Compound & Space group & Method & Phonon energy at 50% accumulation of the 77 K electrical resistivity [meV] \\
\hline
Pt$_3$In$_7$ & Im-3m, no. 229 & r2SCAN meta-GGA & 9.1 \\
CaPd$_2$Ge$_2$ & I4/mmm, no. 139 & r2SCAN meta-GGA & 8.2 \\